Within GGA-PBEsol, BaPtAl2 in Cmcm is found to have a unit-cell volume of 378.6 Å³ and a number of atoms in the cell of 16.
Within r²SCAN, MoNi4P in C2/m, monoclinic is found to have a volume of the conventional unit cell of 273.1 Å³ and a number of formula units Z of 4.
NaCuO2 in Cmc2_1, orthorhombic was studied in GGA-PBE, where its cell volume V (16 atoms) equals 199.9 Å³.
In3AlP3As in Aem2 was studied in SevenNet-0 (machine-learned potential), where its unit cell volume equals 817.3 Å³ and its number of atoms in the cell equals 32.
Within TPSS, Pb3C2Ge in P63mc is found to have a unit-cell volume of 283.7 Å³, a number of formula units Z of 2 and a volume per atom of 23.64 Å³.
CdHg3I8 in P-42m was studied in PBE+D3(BJ), where its unit cell volume equals 482.7 Å³ and its number of formula units Z equals 1.
La2PdAgBi4 in Pccm, orthorhombic was studied in r2SCAN+rVV10, where its volume of the unit cell (16 atoms) equals 439.0 Å³.
Within GGA-PBEsol, BNbC2 in P3m1 is found to have a unit cell volume of 80.05 Å³ and a number of formula units Z of 2.